First-principles data

We ran DFT (r2SCAN) on tetragonal Zn2ScPd3 (P4/mmm) and found that its unit cell volume (6 atoms) is 91.33 Å³.
When cubic Ba4N2S (Fd-3m) is calculated with DFT (r2SCAN), the unit cell volume is 1752 Å³ and the number of atoms in the cell is 56.
We ran r2SCAN+U on Na3Co(AsO4)(CO3) (P21) and found that its unit cell volume (26 atoms) is 314.1 Å³ and its volume per atom is 12.08 Å³.
We ran DFT (r2SCAN) on olivine-type Mn2SiS4 (Pnma) and found that its unit cell volume is 551.3 Å³, its number of atoms in the cell is 28 and its volume per atom is 19.69 Å³.
We ran DFT (PBEsol) on cubic BaWO3 (Pm-3m) and found that its unit cell volume (Z = 1) is 65.25 Å³.
We ran r2SCAN+U on monoclinic Ba2MnO3 (C2/c) and found that its unit cell volume (Z = 8) is 855.8 Å³ and its volume per atom is 17.83 Å³.
We ran r2SCAN+rVV10 on monoclinic Cu2ZnGeTeS3 (Cm) and found that its unit cell volume (16 atoms) is 323.0 Å³ and its volume per atom is 20.19 Å³.
When monoclinic CsTaCl6 (C2/c) is calculated with r2SCAN+rVV10, the unit cell volume (Z = 4) is 900.8 Å³ and the volume per atom is 28.15 Å³.
We ran r2SCAN+rVV10 on monoclinic PdSeO4 (C2/c) and found that its unit cell volume (24 atoms) is 336.5 Å³.
When YCu3Ge (P4mm) is calculated with DFT (PBEsol), the unit cell volume (Z = 1) is 79.59 Å³.
We ran DFT (PBEsol) on Li2CrOCl5 (Cm) and found that its unit cell volume (Z = 2) is 392.8 Å³.
When cubic Ti (Pm-3n) is calculated with DFT (r2SCAN) (remark: doubtful), the unit cell volume (8 atoms) is 141.9 Å³.
When cubic Ni21Sn2P6 (Fm-3m) is calculated with DFT (r2SCAN), the unit cell volume is 1333 Å³ and the number of formula units Z is 4.
When hexagonal SiGe (P-6m2) is calculated with DFT (r2SCAN), the unit cell volume is 85.22 Å³, the number of atoms in the cell is 4 and the volume per atom is 21.31 Å³.
We ran MACE-MPA-0 (machine-learned potential) on monoclinic Sc6Bi3SbTe2 (C2) and found that its unit cell volume is 636.0 Å³, its number of formula units Z is 2 and its volume per atom is 26.50 Å³.
We ran MACE-MPA-0 (machine-learned potential) on orthorhombic Hf3Zr (Pmm2) and found that its unit cell volume (4 atoms) is 90.75 Å³ and its volume per atom is 22.69 Å³.
We ran LAK on monoclinic PNbO4 (C2/c) and found that its unit cell volume (24 atoms) is 355.3 Å³.
When Ba2FeTiO6 (Fm-3m) is calculated with r2SCAN+U, the unit cell volume is 507.6 Å³, the number of formula units Z is 4 and the volume per atom is 12.69 Å³.
We ran PET-OMat-S (machine-learned potential) on orthorhombic Ti4PdCu (Cmmm) and found that its unit cell volume is 190.1 Å³, its number of atoms in the cell is 12 and its volume per atom is 15.84 Å³.
When CsTa3S6 (P-62m) is calculated with r2SCAN+rVV10, the unit cell volume is 510.8 Å³ and the number of atoms in the cell is 20.
When Ho3Fe11B4 (P6/mmm) is calculated with DFT (r2SCAN), the unit cell volume is 226.6 Å³ and the number of formula units Z is 1.
We ran r2SCAN+rVV10 on monoclinic Na3LiSr2Se4 (Cm) and found that its unit cell volume is 527.9 Å³ and its number of formula units Z is 2.
We ran DFT (r2SCAN) on tetragonal LaB3N (I4/mmm) and found that its unit cell volume (Z = 4) is 238.8 Å³.
We ran DFT (r2SCAN) on monoclinic SrY2S4 (C2/m) and found that its unit cell volume (14 atoms) is 386.8 Å³.
When cubic Rb2HfBr6 (Fm-3m) is calculated with DFT (PBEsol), the unit cell volume is 1190 Å³ and the number of formula units Z is 4.
We ran DFT (r2SCAN) on trigonal Ta4NbVC3 (P3m1) and found that its unit cell volume is 120.6 Å³ and its number of formula units Z is 1.
We ran PET-OMat-S (machine-learned potential) on rhombohedral V3W3RhGa (R3) and found that its unit cell volume (hexagonal axes) is 351.1 Å³ and its number of formula units Z is 3.
When trigonal PbHg2STe2 (P3m1) is calculated with DFT-LDA, the unit cell volume is 198.5 Å³ and the number of atoms in the cell is 6.
We ran r2SCAN+D3(BJ) on trigonal Ga4Te3Se (P3m1) and found that its unit cell volume is 231.8 Å³, its number of atoms in the cell is 8 and its volume per atom is 28.97 Å³.
When orthorhombic CuCoSnTe4 (Imma) is calculated with DFT (PBEsol), the unit cell volume (Z = 4) is 706.4 Å³.
We ran DFT (PBEsol) on hexagonal CaAs (P-62m) and found that its unit cell volume is 307.0 Å³ and its number of formula units Z is 6.
When monoclinic Hf2Ta4Rh5Ir2Sb7 (C2) is calculated with DFT (r2SCAN), the unit cell volume (40 atoms) is 829.2 Å³ and the volume per atom is 20.73 Å³.